Computed values

NdPd6Au5 (Immm) | DFT-r2SCAN (remark: 4f moments left out) | magnetic moment per formula unit 0.00 μB
Fe5Co3PtNi (P4mm) | DFT-r2SCAN (remark: another spin order may be lower) | magnetic moment per formula unit 20.83 μB
LiTlCaO3 (C2/m) | DFT-r2SCAN | magnetic moment per formula unit 0.00 μB
La(CN2)Cl (P2_1/m) | DFT-HSE06 | magnetic moment per formula unit 0.00 μB
MgNiFeSnSe4 (Pmmn) | r2SCAN+rVV10 | magnetic moment per formula unit 0.00 μB
Li2ScInO4 (I-4m2) | DFT-r2SCAN | magnetic moment per formula unit 0.00 μB
Ta2TiO6 (P4_2/mnm) | DFT-HSE06 (remark: other calculations of this phase find no net moment) | magnetic moment per formula unit 2.00 μB
NaBrO4 (Cmcm) | DFT-PBE | magnetic moment per formula unit 0.00 μB